Simulation summary

| Formula | Space group | measured | Functional | Remark | Result |
|---|---|---|---|---|---|
| LaRh2P2 | No. 129 | - | the RPA on formation and cohesion (on r2SCAN's orbitals) | - | formation energy by the RPA -1.121 eV per atom |
| Mg2SnN | No. 194 | - | the RPA on formation and cohesion (on r2SCAN's orbitals) | from white Sn | formation energy by the RPA -0.584 eV per atom |
| quadruple perovskite LaCu3Ru4O12 | - | - | the RPA on formation and cohesion (on r2SCAN's orbitals) | - | formation energy by the RPA -1.27 eV per atom |
| Ti2VCN2 | No. 71 | - | the RPA on formation and cohesion (on r2SCAN's orbitals) | from hcp Ti | formation energy by the RPA -1.30 eV per atom |
| HZO (HfZrO4) | No. 14 | - | the RPA on formation and cohesion (on r2SCAN's orbitals) | from hcp Zr | formation energy by the RPA -3.68 eV per atom |
| tetragonal cuprous sulfide | - | Cu2S (P21/c): formation enthalpy = -19 kcal/mol, or -0.275 eV/atom (crystalline, from alpha sulfur); Cu2S (phase not stated): cohesive energy = 3.55 eV per atom (heats of formation) | the RPA on formation and cohesion (on r2SCAN's orbitals) | - | formation energy by the RPA -0.24 eV per atom; cohesive energy by the RPA 3.32 eV per atom |
| SrPtAs | P63/mmc | - | the RPA on formation and cohesion (on r2SCAN's orbitals) | from grey As | formation energy by the RPA -1.07 eV per atom |
| wurtzite indium(III) nitride | - | formation enthalpy = -4.2 kcal/mol, or -0.0911 eV/atom (298 K) | the RPA on formation and cohesion (on r2SCAN's orbitals) | from fcc In | formation energy by the RPA -0.04 eV per atom |